Calculated properties

CaCrF6 in Fm-3m; GGA-PBEsol; volume of the conventional unit cell (32 atoms): 535.1 Å³